* carbon dioxide phase III, (010) in-plane biaxial strain of +0.75%: r2SCAN+D3(BJ) theoretical electronic band gap 7.3 eV
* MgZn6Te7 (R3m): hybrid DFT (HSE06) theoretical electronic band gap 2.3 eV
* Pb2Eu2O7 pyrochlore: hybrid DFT (HSE06) theoretical electronic band gap 2.2 eV
* CdAlAsS (R3m), same cell size and shape as CdAlSbS: hybrid DFT (HSE06) theoretical electronic band gap 1.5 eV
* MgPdCuGa (F-43m), same cell size and shape as MgPdCuSi: hybrid DFT (HSE06) theoretical electronic band gap 0.0 eV
* LiGeBS4 (I-4): hybrid DFT (HSE06) theoretical electronic band gap 3.7 eV
* CaCu3Ge4O12 (Im-3): PBEsol+DMFT theoretical electronic band gap 3.4 eV
* Rb2Cd2USe4 (C2/m): hybrid DFT (HSE06) theoretical electronic band gap 0.0 eV